Calculations on amorphous Al₀.₄₉Y₀.₃₆Si₀.₁₅O₁.₅₇₅ with r2SCAN+rVV10 (remark: a learned potential made the glass) yield a mass density of 3.781 g/cm3, a Young's modulus (Y) of 110.452 GPa, a mean cation coordination number of 5.050, an avg. bond length of 2.012 Å and an energy of formation of -3.413 eV/atom.